r²SCAN gives stannite-type Ag₂FeSnS₄ (at 300 K) a cubic forces at classical thermal displacements percent of harmonic of 23, a four phonon percent of heat carrying phonons scattering of 31 and a tunnelling percent of conductivity of 9.

r²SCAN+rVV10 predicts that Sr₃LaP₃ (strontium lanthanum phosphide) [P2₁3, #198] (at 300 K) has a cubic forces at classical thermal displacements percent of harmonic of 16, a four phonon percent of heat carrying phonons scattering of 7 and a tunnelling percent of conductivity of 13.